Computed values

Calculations on La2MnZrS6 (P21/c) with r2SCAN yield a La a-axis RMS displacement at 298 K of 0.109 Å, a root-mean-square displacement of lanthanum atoms along b at 298 K of 0.087 Å, a La c-axis RMS displacement at 298 K of 0.106 Å, a Mn a-axis RMS displacement at 298 K of 0.114 Å, a root-mean-square displacement of manganese atoms along b at 298 K of 0.112 Å and a Mn c-axis RMS displacement at 298 K of 0.103 Å. Calculations on the (101̄1) face of omega-phase titanium (15.9 Å film) with PBEsol yield an average DOS within approximately ±0.2 eV of the Fermi level of 1.276 states/eV per atom. Calculations on rhombohedral BCa₂GaPt₆ (R3̄m, No. 166) with r2SCAN yield a (ρλ)_max (worst transport axis) of 17.8 ×10⁻¹⁶ Ω m². Calculations on orthorhombic Sc₇Te (Cmcm, No. 63) with r2SCAN yield an occupation n_3d per Sc atom of 1.9, a centre of gravity of the occupied Sc 3d states with respect to the Fermi energy of -0.85 eV, an occupation n_5s per Te atom of 1.7, a centre of gravity of the occupied Te 5s states with respect to the Fermi energy of -12.70 eV, an occupation n_5p per Te atom of 4.6 and a centre of gravity of the occupied Te 5p states with respect to the Fermi energy of -4.52 eV. Calculations on hexagonal Ni₃Sn₂Y (P6̄2m, No. 189) with r2SCAN yield a V/N of 17.3 A^3/atom. Calculations on rhombohedral AsGePZn (R3m, No. 160) (at 300 K) with r2SCAN (remark: metallic, and in good metals electrons carry most of the heat; the lattice part leaves out scattering by electrons, so may be too high) yield a lattice contribution to the thermal conductivity of 22 W/(m K), an isotope-pure lattice thermal conductivity (LTC) of 23 W/(m K), a polycrystalline lattice thermal conductivity (100 nm grain size) of 9.4 W/(m K), a phonon thermal diffusivity of 12 mm²/s, a C_V per unit volume of 1.76 MJ/(m³ K) and an anharmonic phonon line width in % of frequency (heat-capacity-weighted average) of 0.64. Calculations on rhombohedral CdPb₂SnTe₄ (R3̄m, No. 166) with HSE06 (remark: doubtful: it includes the strain energy of another functional's geometry) yield a ΔH_f of -0.39 eV/atom. With r2SCAN, we obtain for tetragonal BaCe₄Y₄ (I4/mmm, No. 139) (remark: without LO-TO splitting) a highest-frequency Γ mode without LO–TO splitting of 134 1/cm.